DFT results

Task: estimate the PET-OMAD-S (machine-learned potential) result for CaMgScAg₃ [I4/mmm].
Answer: S-wave velocity of the polycrystalline material 1.611 km/s and θD^el 197.9 K

Q: What does r2SCAN give for Ru6Zn5P [Immm]?
A: The cell volume per atom is 13.2 Å3/atom.

Q: What does r²SCAN+rVV10 give for ZnSnAsP [Cc]?
A: The volumetric mass density is 5.10 g/cm^3, the E_hull (compound itself excluded from the hull) is 2 meV/atom and the energy of cohesion is 3.19 eV atom⁻¹.

Task: estimate the r2SCAN result for BaNb₂F₁₁ [Ibam].
Answer: cell volume per atom 16.9 Å3/atom